Computed values

NaLiS [P4/nmm] was studied in HSE06 hybrid DFT, where its computed min. direct gap equals 4.18 eV. Within r2SCAN with HSE06 band edges, a vacancy on the O sublattice in indium(II) oxide [I4/mmm] (Δμ at the growth limit of lowest defect ΔH_f) (remark: further charges may be stable) is found to have a formation energy with the Fermi level at midgap of 0.22 eV. Within DFT (PBEsol), strontium yttrate [Cmcm] (remark: doubtful) is found to have a hole effective mass (harmonic mean over directions) of 1.391 m₀. LiSn2Te3 [P-3m1] was studied in r2SCAN+rVV10, where its reflectance contrast between polarisations at 1064 nm equals 5 points.